Hg₄SSe₃ [Pmmm] by HSE06 => unit cell volume 183.1 Å³, number of formula units Z 1
D022 vanadium trialuminide by PBE => unit cell volume 118.4 Å³, number of formula units Z 2
NaScS₂ [P6₃/mmc] by HSE12s => unit cell volume 162.5 Å³, number of atoms in the cell 8
Pd₆CuTe [C2/m] by r2SCAN => unit cell volume (16 atoms) 245.8 Å³, volume per atom 15.36 Å³
SnSc₄Te₇ [P-3m1] by r2SCAN+rVV10 => unit cell volume (12 atoms) 365.0 Å³, volume per atom 30.41 Å³
TaWCu₂Rh₂ [Imm2] by PET-OMat-S (machine-learned potential) => unit cell volume (Z = 2) 171.0 Å³
B20 cobalt monogermanide by PBE => unit cell volume (8 atoms) 100.8 Å³, volume per atom 12.60 Å³
KErS2 [R-3m] by r2SCAN => unit cell volume (hexagonal axes, Z = 3) 303.1 Å³
Tb₂CuB₈O₁₆ [P2₁/c] by r2SCAN+U => unit cell volume (54 atoms) 531.4 Å³
NaAg2InCl6 [R3] by r2SCAN => unit cell volume (hexagonal axes) 727.2 Å³, number of atoms in the cell 30
Cu2Hg2SiSe5 [C2221] by r2SCAN+rVV10 => unit cell volume (40 atoms) 935.2 Å³, volume per atom 23.38 Å³
MgGeO₂(OH)₂ [P2₁/c] by r2SCAN+rVV10 => unit cell volume 122.7 Å³, number of atoms in the cell 16
Ca₂OSe [P4/nmm] by r2SCAN => unit cell volume 166.2 Å³, number of atoms in the cell 8, volume per atom 20.78 Å³
PbFCl-type SrFBr by r2SCAN => unit cell volume (6 atoms) 132.3 Å³
MgScAu₂ [Fm-3m] by r2SCAN => unit cell volume 294.1 Å³, number of formula units Z 4
B19 MoPt by r2SCAN => unit cell volume (4 atoms) 60.48 Å³